Simulation summary

crystal & symmetry & method & net magnetic moment μ [μB per atom] \\
\hline
trigonal Ti$_{2}$Hg$_{2}$C & P$\bar{3}$m1, #164 & r2SCAN & 0.00 \\
tetragonal MgTi$_{2}$O$_{4}$ & I4$_{1}$/a, #88 & r2SCAN+U+rVV10 & 0.00 \\
orthorhombic Li$_{2}$Al & Cmcm, #63 & PBE & 0.00 \\
orthorhombic K$_{2}$(NO$_{2}$)Cl & Pmc2$_{1}$, #26 & HSE06+D3 & 0.00 \\